First-principles data

1. ScZr₂Rh₉ (P4/mmm, #123): DFT (r2SCAN) ε2^inter(0.5 eV) 20, ε2^inter(0.75 eV) 39, ε2^inter(1 eV) 64, ε2^inter(1.25 eV) 64, ε2^inter(1.5 eV) 42, ε2^inter(2 eV) 21
2. Ag₂BeSnS₄ (I-4, #82), cobalt at the tin position: r2SCAN with HSE06 band edges no. of unpaired e⁻ (charge -1) 4, no. of unpaired e⁻ (charge -2) 3
3. Sr₃Zn₃Ge₂ (Cmcm, #63): DFT (r2SCAN) n(Zn 3d) per atom summed over filled states 10, occupied Zn 3d band center relative to the Fermi level -7.34 eV, n(Ge 4s) per atom summed over filled states 1.7, occupied Ge 4s band center relative to the Fermi level -8.16 eV, n(Ge 4p) per atom summed over filled states 4.2, occupied Ge 4p band center relative to the Fermi level -1.89 eV
4. Pd7Ag5 (Pmm2): DFT (r2SCAN) mean Pd Bader volume 15.9 Å³, mean Ag Bader volume 15.6 Å³
5. Ba₂Sn (Pnma, #62): vdW-DF3-opt2 D_calc 5.16 g/cc, signed distance to the hull of all other phases (positive above) -53 meV/atom, electronic density of states at the Fermi level N(EF) 0.02 per eV per atom
6. La2MgS4 (I-42d): r2SCAN+SOC bandgap (r2SCAN, SOC included) 2.47 eV
7. monoclinic HfO₂, tungsten–carbon complex (W(Hf)–C(O)): DFT (r2SCAN) (remark: the host may rearrange around C_O–W_Hf(+7); C_O–W_Hf(+7) may not be converged; C_O–W_Hf can rearrange into a lower defect) complex binding energy ((C(O)-W(Hf))⁷⁺ formed from C(O)⁵⁺ + W(Hf)²⁺, > 0 is attractive) -1.46 eV
8. inverse spinel NiAl₂O₄ (Imma, #74): r2SCAN+U shortest Al–O distance 1.78 Å, shortest Ni–O distance 2.02 Å